First-principles data

tetragonal NiO6Sr2Te in I4/m, neutral Sr-site vacancy, supercell of 30 atoms by PBEsol (remark: not the ground state; doubtful: the moment doesn't fit the electron count, so bands are partly filled on this k-mesh) => total magnetic moment per cell 2.375 Bohr magnetons, highest spin magnetic moment among all atomic sites 1.310 Bohr magnetons
orthorhombic O5SrV2 in Pmmn, Cr atom occupying a vanadium lattice site, 1 out of 8 by r2SCAN+rVV10 => total magnetic moment per cell 1 Bohr magnetons, highest spin magnetic moment among all atomic sites 1.660 Bohr magnetons
trigonal As3Ga8P5 in P3m1, Ge atom occupying a Ga lattice site (site 2 of 8), 1 out of 24 by HSE12 (remark: doubtful) => total magnetic moment per cell 0.500 Bohr magnetons, highest spin magnetic moment among all atomic sites 0.061 Bohr magnetons
AgRhF4 in P21/c, Pd substituting for Rh, 1 in 4 by r2SCAN => total magnetic moment per cell 1 Bohr magnetons, highest spin magnetic moment among all atomic sites 0.759 Bohr magnetons
cubic CsLiO4Se in F-43m, neutral Se-site vacancy, supercell of 56 atoms by LDA (remark: doubtful: the cell's symmetry or starting geometry may have kept it from a lower structure) => total magnetic moment per cell 6 Bohr magnetons, highest spin magnetic moment among all atomic sites 1.209 Bohr magnetons
MoO3-II, Cd atom occupying a Mo lattice site, 1 out of 8 by r2SCAN => total magnetic moment per cell 4 Bohr magnetons, highest spin magnetic moment among all atomic sites 1.590 Bohr magnetons
trigonal HgS3Te3Zn5 in P3m1, In atom occupying a Zn lattice site (site 1 of 5), 1 out of 15 by LDA (remark: doubtful: the moment doesn't fit the electron count, so bands are partly filled on this k-mesh) => total magnetic moment per cell 0.799 Bohr magnetons, highest spin magnetic moment among all atomic sites 0.137 Bohr magnetons
cubic Br3Ca3Sb in Pm-3m, Si atom occupying a Sb lattice site, 1 out of 4 by TASK => total magnetic moment per cell 1 Bohr magnetons, highest spin magnetic moment among all atomic sites 0.199 Bohr magnetons
hexagonal SSc in P63/mmc, Ti atom occupying a Sc lattice site, 1 out of 18 by HSE12s => total magnetic moment per cell 2.405 Bohr magnetons, highest spin magnetic moment among all atomic sites 1.374 Bohr magnetons
monoclinic NaO7P2Y in P21, Zn atom occupying a Na lattice site, 1 out of 4 by LDA+U => total magnetic moment per cell 1 Bohr magnetons, highest spin magnetic moment among all atomic sites 0.393 Bohr magnetons
RbFeS2O8 in P-3, neutral S vacancy, 36-atom cell by PBEsol+U (remark: not the ground state) => total magnetic moment per cell 15 Bohr magnetons, highest spin magnetic moment among all atomic sites 4.273 Bohr magnetons
monoclinic O2Si in C2/c, Cu atom occupying a Si lattice site (site 1 of 2), 1 out of 12 by r2SCAN => total magnetic moment per cell 3 Bohr magnetons, highest spin magnetic moment among all atomic sites 1.141 Bohr magnetons